First-principles data

When Cr3NiSb4 (space group P-3m1) is calculated with LAK, the net magnetic moment is 10.39 μB per formula unit.